With r2SCAN, we obtain for Zr3NbN4 (R-3m) a unit cell volume (hexagonal axes, Z = 3) of 280.8 Å³.
Calculations on KMgSb (P4/nmm) with r²SCAN+rVV10 yield a unit cell volume (6 atoms) of 188.3 Å³ and a volume per atom of 31.39 Å³.
With r²SCAN+rVV10, we obtain for Na3Dy3SnSe8 (R-3m) a unit cell volume (hexagonal axes, Z = 3) of 1183 Å³.
With r2SCAN, we obtain for Zr5SeO7 (R3m) a unit cell volume (hexagonal axes) of 553.9 Å³ and a number of atoms in the cell of 39.
With r2SCAN, we obtain for Au4InSnSb2 (Fmmm) a unit cell volume of 738.2 Å³ and a number of formula units Z of 4.
Calculations on tetragonal gadolinium dicarbide with r²SCAN0 yield a unit cell volume (6 atoms) of 87.06 Å³.
Calculations on ZnGa4As4Te (Imm2) with r2SCAN yield a unit cell volume (Z = 2) of 476.6 Å³ and a volume per atom of 23.83 Å³.
Calculations on BaFe2F7 (P21/c) with r²SCAN+U yield a unit cell volume (40 atoms) of 545.2 Å³ and a volume per atom of 13.63 Å³.
With r²SCAN+U, we obtain for Sr3Fe2CmO8 (Amm2) a unit cell volume (28 atoms) of 369.9 Å³.
Calculations on Ba2SrO3 (P-3m1) with r2SCAN yield a unit cell volume (6 atoms) of 119.3 Å³.
With r2SCAN, we obtain for B2NP (R3m) a unit cell volume (hexagonal axes) of 210.1 Å³ and a number of atoms in the cell of 24.
Calculations on SbBS (R-3m) with LDA yield a unit cell volume (hexagonal axes, 18 atoms) of 303.9 Å³.